Computed values

Ag$_5$S$_3$ in Amm2 | r2SCAN+rVV10 | conventional cell volume 946.6 Å³ | number of formula units Z 6
InAlAs$_2$ in P3m1 | LDA | conventional cell volume (4 atoms) 98.78 Å³
AlPBr$_4$Cl$_4$ in P$\bar{4}$m2 | r²SCAN | conventional cell volume 316.6 Å³ | number of atoms in the cell 10 | volume per atom 31.66 Å³
MgCdSn$_2$O$_6$ in R3 | MACE-MPA-0 (machine-learned potential) | conventional cell volume (hexagonal axes) 375.3 Å³ | number of formula units Z 3